Calculations on L21 Ru<sub>2</sub>VGe with r2SCAN+rVV10 yield a unit cell volume (16 atoms) of 212.5 Å³.

With PBEsol, we obtain for hcp Re (P63/mmc) a unit cell volume (2 atoms) of 29.11 Å³.

With rev-vdW-DF2, we obtain for KMgRhF<sub>6</sub> (potassium magnesium rhodium fluoride) (F-43m) a unit cell volume (36 atoms) of 506.9 Å³ and a volume per atom of 14.08 Å³.

With r2SCAN, we obtain for CsScSe5Zn3 (R3m) a unit cell volume (hexagonal axes) of 760.8 Å³ and a number of formula units Z of 3.

Calculations on VTe<sub>4</sub> (vanadium telluride) (C2/c) with rev-vdW-DF2 yield a unit cell volume (Z = 8) of 1134 Å³.

Calculations on RbCdGaBr<sub>6</sub> (rubidium cadmium gallium bromide) (P312) with PBEsol yield a unit cell volume of 310.2 Å³, a number of formula units Z of 1 and a volume per atom of 34.46 Å³.

Calculations on Hg<sub>2</sub>Zn<sub>2</sub>S<sub>3</sub>Te (Cm) with PBEsol yield a unit cell volume of 388.4 Å³ and a number of formula units Z of 2.

Calculations on Ca<sub>3</sub>MgAl intermetallic (Cmcm) with r2SCAN yield a unit cell volume of 617.0 Å³ and a number of atoms in the cell of 20.

With r2SCAN, we obtain for SrAlSiN<sub>3</sub> (P2<sub>1</sub>) a unit cell volume of 146.6 Å³ and a number of atoms in the cell of 12.

With PBEsol, we obtain for ZnAs<sub>2</sub> (zinc arsenide) (I4<sub>1</sub>22) a unit cell volume (Z = 4) of 250.3 Å³ and a volume per atom of 20.86 Å³.

With BLYP, we obtain for CdSc<sub>3</sub>O (cadmium scandium oxide) (Pm-3m) a unit cell volume (Z = 1) of 90.62 Å³.

With r2SCAN, we obtain for Ti<sub>2</sub>NbSi<sub>3</sub> (titanium niobium silicide) (P-6m2) a unit cell volume of 91.47 Å³ and a number of atoms in the cell of 6.